We ran r²SCAN on In1 Rh1 Zr1 [#189] and found that its energy above the hull (EAH) is 28 meV atom⁻¹, its cohesion energy is 5.23 eV/atom, its density of states at the Fermi energy is 0.69 per eV per atom, its unrenormalised electronic heat capacity coefficient is 4.92 mJ/(mol K²) and its theoretical density is 9.09 g/cm³.
We ran r²SCAN+U on Ba2 Ni1 O6 W1 [#225] and found that its S_vib(50 K) is 17 J/(mol K), its S_vib(100 K) is 63 J/(mol K), its S_vib(200 K) is 154 J/(mol K), its S_vib(298 K) is 228 J/(mol K), its S_vib(600 K) is 382 J/(mol K) and its S_vib(1000 K) is 505 J/(mol K).
We ran r²SCAN on O12 Ru2 Sc1 Sr6 [#12] and found that its energy above the hull (EAH) is 0.0 meV atom⁻¹, its cohesion energy is 5.61 eV/atom, its density of states at the Fermi energy is 0.25 per eV per atom, its unrenormalised electronic heat capacity coefficient is 12.2 mJ/(mol K²) and its theoretical density is 5.42 g/cm³.
When As1 Ni1 V1 [#62] is calculated with r²SCAN, the energy above the hull (EAH) is 0.0 meV atom⁻¹, the cohesion energy is 4.57 eV/atom, the density of states at the Fermi energy is 0.41 per eV per atom, the unrenormalised electronic heat capacity coefficient is 2.91 mJ/(mol K²) and the theoretical density is 7.72 g/cm³.
We ran r²SCAN on Al1 Cu1 [#12] and found that its C_V at 50 K is 9.8 J/(mol K), its C_V at 100 K is 26.2 J/(mol K), its C_V at 200 K is 40.8 J/(mol K), its C_V at 298 K is 45.4 J/(mol K), its C_V at 600 K is 48.6 J/(mol K) and its C_V at 1000 K is 49.4 J/(mol K).
When ordered WSe1.5S0.5 [#187] is calculated with r²SCAN+rVV10, the C_V at 50 K is 14.4 J/(mol K), the C_V at 100 K is 38.1 J/(mol K), the C_V at 200 K is 60.6 J/(mol K), the C_V at 298 K is 67.8 J/(mol K), the C_V at 600 K is 72.9 J/(mol K) and the C_V at 1000 K is 74.1 J/(mol K).
When Ba1 Ga2 Pt2 [#14] is calculated with r²SCAN, the energy above the hull (EAH) is 0.0 meV atom⁻¹, the cohesion energy is 4.74 eV/atom, the density of states at the Fermi energy is 0.38 per eV per atom, the unrenormalised electronic heat capacity coefficient is 4.50 mJ/(mol K²), the theoretical density is 9.67 g/cm³ and the formation energy per atom including spin-orbit coupling is -0.897 eV/atom.
We ran r²SCAN on Cu4 Er1 Pd1 [#216] and found that its energy above the hull (EAH) is 0.0 meV atom⁻¹, its density of states at the Fermi energy is 0.62 per eV per atom, its unrenormalised electronic heat capacity coefficient is 8.76 mJ/(mol K²) and its theoretical density is 10.36 g/cm³.
We ran r²SCAN on N6 Zn1 [#5] and found that its S_vib(50 K) is 21.0 J/(mol K), its S_vib(100 K) is 55.3 J/(mol K), its S_vib(200 K) is 110.6 J/(mol K), its S_vib(298 K) is 153.3 J/(mol K), its S_vib(600 K) is 243.6 J/(mol K) and its S_vib(1000 K) is 320.6 J/(mol K).
We ran r²SCAN, harmonic on Bi2MgSnO6 [P21/c] and found that its upper-to-lower edge frequency ratio of the lowest phonon band gap (r2SCAN, 1 if no gap) is 1.05, its zero-point vibrational energy (ZPVE) from the r2SCAN meta-GGA is 55.0 meV atom⁻¹ and its DFT (r2SCAN) vibrational entropy at T = 298 K is 241 J/(mol K).
We ran PBEsol+DMFT on Ti3Ge [Pm-3n] and found that its electronic specific heat coefficient is 18.016 mJ/(mol K²).
When Ca2 Mg1 O3 [#31] is calculated with PET-MAD, harmonic, at constant volume, on a structure that the potential relaxed and DFT didn't, the harmonic heat capacity at 298 K by a learned potential is 120.6 J/(mol K).
When Te4 Ti1 [#124] is calculated with r²SCAN+rVV10, the energy above the hull (EAH) is 24 meV atom⁻¹, the cohesion energy is 3.46 eV/atom, the density of states at the Fermi energy is 0.29 per eV per atom, the unrenormalised electronic heat capacity coefficient is 3.35 mJ/(mol K²), the theoretical density is 6.34 g/cm³ and the formation energy per atom including spin-orbit coupling is -0.471 eV/atom.
When Cl8 Fr3 Mn2 [#12] is calculated with r²SCAN+U+rVV10, the energy above the hull (EAH) is 82 meV atom⁻¹, the density of states at the Fermi energy is 0.46 per eV per atom, the unrenormalised electronic heat capacity coefficient is 14.0 mJ/(mol K²), the theoretical density is 4.07 g/cm³ and the formation energy per atom including spin-orbit coupling is -1.794 eV/atom.
When Sr2Pd [Pnma] is calculated with r²SCAN, the energy above the hull (EAH) is 51 meV atom⁻¹, the cohesion energy is 2.97 eV/atom, the density of states at the Fermi energy is 0.38 per eV per atom, the unrenormalised electronic heat capacity coefficient is 2.67 mJ/(mol K²) and the theoretical density is 4.77 g/cm³.
When Sc3NbN4 [P63/mmc] is calculated with PET-MAD, harmonic, on a structure that the potential relaxed and DFT didn't, the MLIP ratio of the top to the bottom of the first phonon gap (1 if gapless) is 1, the MLIP zero-point energy E_ZPE is 72.8 meV atom⁻¹ and the vibrational entropy at 298 K from a machine-learning potential is 118.4 J/(mol K).